We ran r²SCAN on Ba3Ge3Zn (space group C2/m, monoclinic) and found that its mean net atomic charge of Ba from Bader analysis is 1.16 e, its mean net atomic charge of Zn from Bader analysis is -0.11 e and its mean net atomic charge of Ge from Bader analysis is -1.12 e. When BiInSe2 (space group R3m, rhombohedral) is calculated with r2SCAN+rVV10 and r2SCAN, the average ion-clamped dielectric constant is 18.96. When Ag5Ga2Sn (space group Immm, orthorhombic) is calculated with r²SCAN, the ρλ product along the least favorable axis is 13.8 ×10⁻¹⁶ Ω m². We ran r²SCAN on LiAg3Ru2O6 (space group C2/m) and found that its magnitude of the Ru quadrupole coupling constant is 147 MHz and its Ru NQR frequency ν_NQR (highest line) is 44.2 MHz. When Ge8Mg15N32Si8Zn (space group P1, triclinic) is calculated with r2SCANh, the ΔEf is -1.0 eV/atom. When AlBa3P3 (space group Cmce, orthorhombic) is calculated with r2SCAN+rVV10, the VB1–VB2 splitting is 0.00 eV. When positive charge carriers (holes) in silinaite (NaLiSi2O5·2H2O) is calculated with r2SCAN + SOC, the thermopower at room temperature for a doping level of 1e+18 cm⁻³ is 717 μV/K, the thermopower at room temperature for a doping level of 1e+19 cm⁻³ is 519 μV/K, the thermopower at room temperature for a doping level of 1e+20 cm⁻³ is 326 μV/K and the thermopower at room temperature for a doping level of 1e+21 cm⁻³ is 157 μV/K. When HfPtRh2 (space group P4/mmm, tetragonal) is calculated with r²SCAN, the EFG asymmetry parameter η at the Hf site is 0.00 and the Vzz(Rh) is -3.63 ×10²¹ V/m².